We ran r2SCAN with HSE06 band edges on Fe replacing Ga in ordered In0.125Ga0.875As in F-43m (24g position, fractional coordinates 0.0, 0.25, 0.25, growth environment where the defect forms most readily) and found that its formation energy E_f of the defect with charge +1 for a Fermi level at the top of the valence band is 1.30 eV, its formation energy E_f of the defect with charge 0 for a Fermi level at the top of the valence band is 0.85 eV, its formation energy E_f of the defect with charge -1 for a Fermi level at the top of the valence band is 1.46 eV and its formation energy E_f of the defect with charge -2 for a Fermi level at the top of the valence band is 2.99 eV.
When Al replacing Mg in SnMg2GeP4 in I-4 (Wyckoff 2a (0, 0, 0), at the chemical potential limit that most favors the defect) is calculated with r2SCAN with HSE06 band edges (remark: further charges may be stable), the formation energy E_f of the defect with charge +1 for a Fermi level at the top of the valence band is -0.79 eV.